| Crystal | Space group | Functional | Bare intraband plasma frequency ħω_p [eV] | Unscreened plasma energy (minimum over polarisation directions) [eV] | Q_LSP (−ε′/ε″) at 633 nm | αs (opaque sample) [%] | Visible light transmission (VLT) through a 10 nm film [%] | Spectral width of the hyperbolic regime [eV] |
|---|---|---|---|---|---|---|---|---|
| VNi4Pt4 | I4/mmm, No. 139 | r2SCAN | 4.81 | 4.45 | 0.39 | 28 | 11 | 0.00 |